Task: estimate the r²SCAN result for trigonal InMnVCl$_6$ [P312] (remark: another spin order may be lower).
Answer: total magnetic moment 7.00 μB per formula unit

Q: What does r²SCAN give for YAu5 [F-43m]?
A: The total magnetic moment is 0.00 μB per formula unit.

Q: What does r2SCAN+U give for BaPuF5 [P4/mmm]?
A: The total magnetic moment is 0.00 μB per formula unit.

Q: What does r²SCAN give for monoclinic Y$_4$NbN$_5$ [C2/m]?
A: The magnetic moment is 0.00 μB per formula unit.

Q: What does r²SCAN give for HfPd2Ag [I4/mmm]?
A: The net magnetic moment is 0.00 μB/formula unit.

Q: What does r²SCAN give for monoclinic La$_2$Ge$_2$VN$_5$ [P2$_1$]?
A: The net moment per formula unit is 0.00 μB.

Q: What does r²SCAN give for monoclinic YbScNiSi$_2$ [C2/m]?
A: The total spin moment is 0.00 μB/formula unit.

Task: estimate the r2SCAN+rVV10 result for trigonal NiCoMnMo$_4$B$_7$N$_7$S$_8$Cl$_6$ [P-3] (remark: the magnetic order is undecided).
Answer: magnetic moment per formula unit 0.00 μB